DFT results

We ran r²SCAN with HSE06 band edges on a barium monovacancy in barium yttrium oxide (Ba3Y2O6) (I4/mmm) (Wyck. 4e, frac. coords [0, 0, 0.18]) (remark: further charges may be stable) and found that its trap level E_t − E_v (-1/-2) is 0.72 eV and its trap depth E_c − E_t (-1/-2) is 3.27 eV. When a rhodium monovacancy in bismuth rhodium selenide (BiRhSe) (P2_13) (in the growth regime where the defect forms most readily) is calculated with r²SCAN with HSE06 band edges (remark: further charges may be stable), the defect formation energy E^f for a mid-gap Fermi level is 1.75 eV. We ran HSE06 hybrid DFT on Al substituting for Si at the type-B NiSi2(111)/Si(111) interface (at a coverage of 1.95 × 10¹⁴ atoms cm⁻²) (remark: an idealized interface; the same calculation in r2SCAN failed its lab check) and found that its Φ_Bn is 1.02 eV and its SBH for holes is 0.13 eV. When Cu3(AsO4)2 (P-1) (at 300 K) is calculated with r2SCAN meta-GGA, the 50% quantile of the κ_L-weighted phonon frequency distribution is 61 cm⁻¹ and the 90% quantile of the κ_L-weighted phonon frequency distribution is 173 cm⁻¹. We ran HSE06 hybrid DFT on lithium bismuth hafnium sulfide (LiBiHfS4) (Imma) and found that its computed direct gap E_g^dir is 1.85 eV, its bandgap calculated with spin–orbit coupling (SOC) is 1.80 eV and its computed lowest direct bandgap including spin-orbit interaction is 1.81 eV. When Eu2VO4(CO3) (P-1) is calculated with r2SCAN meta-GGA, the plasma frequency is 0.20 eV, the v_F,rms is 0.12 ×10⁵ m/s, the λ × ρ_0 is 163 ×10⁻¹⁶ Ω m², the ω_p,min is 0.18 eV, the maximum Drude plasma frequency is 0.22 eV and the ρλ product along the best axis is 140 ×10⁻¹⁶ Ω m². When WNi2Zn3 (P4/mmm) is calculated with r²SCAN-L, the DOS within ~0.2 eV of E_F is 0.436 states/eV per atom. When C16H8N4 (P2_1/c) is calculated with r²SCAN+rVV10, the convex hull distance ΔE_hull is 304 meV/atom, the cohesive energy is 5.60 eV/atom and the mass per unit volume is 1.52 g cm⁻³. We ran DD-r²SCANH on calcium magnesium titanium oxide (CaMgTi4O10) (Amm2) (+0.5% uniaxial strain parallel to [001]) and found that its computed band gap E_g is 6.12 eV. We ran r2SCAN meta-GGA on the Ho-Pd-In compound Ho2Pd2In (P4/mbm) and found that its principal EFG component V_zz at the Pd site is 12.2 ×10²¹ V/m², its palladium electric field gradient (EFG) asymmetry parameter is 0.27, its unsigned quadrupole coupling constant (QCC) of Pd is 195 MHz, its highest NQR transition frequency for Pd is 57.6 MHz, its principal EFG component V_zz at the In site is 9.25 ×10²¹ V/m² and its indium electric field gradient (EFG) asymmetry parameter is 0.00. When a (110) film of PdAl (about 10 Å thick) is calculated with rMS-RPBEl, the DOS within ~0.2 eV of E_F is 0.422 states/eV per atom. When the Pd-Sn compound Pd2Sn (P6_3/mmc) is calculated with r2SCAN meta-GGA, the ΔE_f is -0.50 eV/atom. We ran r2SCAN meta-GGA on the Hf-Mo compound HfMo (Imma) and found that its plasma frequency is 5.04 eV, its v_F,rms is 4.69 ×10⁵ m/s, its λ × ρ_0 is 9.51 ×10⁻¹⁶ Ω m², its ω_p,min is 4.07 eV, its maximum Drude plasma frequency is 6.42 eV and its ρλ product along the best axis is 5.86 ×10⁻¹⁶ Ω m². When the Mg-Ga compound MgGa (C2/m) is calculated with r2SCAN meta-GGA, the d_NN(Ga–Ga) is 2.65 angstrom and the shortest Mg–Ga distance is 2.88 angstrom. When the Ba-Pt-Au compound Ba2PtAu (Fm-3m) is calculated with r2SCAN meta-GGA, the absorptive part of the interband relative permittivity at 3 eV is 12 and the absorptive part of the interband relative permittivity at 5 eV is 7.0. When MnP2S8 (P-1) is calculated with r²SCAN+rVV10, the Curie–Weiss temperature is -26 K. We ran r2SCAN meta-GGA on the (101) surface plane of calcium lead oxide (Ca2PbO4) (Pbam) and found that its specific surface energy is 1.05 J m-2. When the Co-Rh-Pt compound Co2RhPt (P4/mmm) is calculated with r2SCAN meta-GGA, the Co spin moment magnitude (with SOC) is 2.21 μ_B, the Rh spin moment magnitude (with SOC) is 0.95 μ_B, the Pt spin moment magnitude (with SOC) is 0.35 μ_B and the net spin magnetic moment including spin–orbit interaction is 5.45 μB per formula unit. We ran r²SCAN's bands with HSE06's correction to the gap (with spin-orbit coupling) on aluminum antimonide (AlSb) (temperature: 900, carriers: electrons, doping: 19) and found that its bandgap calculated with spin–orbit coupling (SOC) is 1.56 eV. Measurements on AlSb (F-43m) find a band gap of 1.6 eV (300 K). When CuCrAs2S6 (C2/c) is calculated with r²SCAN+rVV10, the ΔE_f is -0.28 eV/atom. When YScCu2O2Te2 (P4mm) is calculated with SevenNet-0+D3(BJ) (machine-learned potential), the Hill-averaged shear modulus G_H is 28.13 GPa, the Young's modulus E in the Hill approximation is 75.66 GPa, the stiffness matrix element C11 is 134.9 GPa, the stiffness matrix element C12 is 63.96 GPa, the stiffness matrix element C13 is 58.24 GPa and the stiffness matrix element C33 is 107.9 GPa. When BeCN2 (I-42d) is calculated with r2SCAN meta-GGA (remark: signs depend on the cell's orientation), the piezoelectric constant e14 is -0.18 C m⁻² and the piezoelectric constant e36 is 0.12 C m⁻². When gold gallium sulfide (AuGaS2) (Cc) (temp. 600 K) is calculated with r2SCAN meta-GGA, the 50% quantile of the κ_L-weighted phonon frequency distribution is 28 cm⁻¹ and the 90% quantile of the κ_L-weighted phonon frequency distribution is 95 cm⁻¹. We ran r2SCAN meta-GGA on the Ti-Cu-Ga compound TiCuGa (P6_3/mmc) and found that its unscreened Drude plasma energy is 3.47 eV, its position of the lowest plasmon resonance is 15.56 eV, its solar-weighted absorptance of an optically thick sample is 48 %, its visible light transmission (VLT) through a 10 nm film is 28 % and its average interband ε₂ between 800 and 2500 nm is 25.